| Formula | Space group | Method | Result |
|---|---|---|---|
| Ra3P2S8 | P-3m1 | r²SCAN+rVV10 | V_zz(P) -0.52 ×10²¹ V/m²; phosphorus electric field gradient (EFG) asymmetry parameter 0.00 |
| Ba2IrPdGa6 | No. 166 | r2SCAN meta-GGA | V_zz(Ba) -9.45 ×10²¹ V/m²; barium electric field gradient (EFG) asymmetry parameter 0.00; magnitude of e²qQ/h at the Ba site 53.9 MHz; highest ν_NQR(Ba) 27.0 MHz; V_zz(Pd) 4.26 ×10²¹ V/m²; palladium electric field gradient (EFG) asymmetry parameter 0.00 |
| Sr6Pd3Ga | No. 11 | r2SCAN meta-GGA | V_zz(Ga) -4.03 ×10²¹ V/m²; gallium electric field gradient (EFG) asymmetry parameter 0.58; magnitude of e²qQ/h at the Ga site 16.7 MHz; highest ν_NQR(Ga) 8.78 MHz |
| KNaBa2(BO3)2 | No. 12 | r2SCAN meta-GGA | V_zz(B) 2.62 ×10²¹ V/m²; boron electric field gradient (EFG) asymmetry parameter 0.05; magnitude of e²qQ/h at the B site 2.57 MHz; highest ν_NQR(B) 1.29 MHz |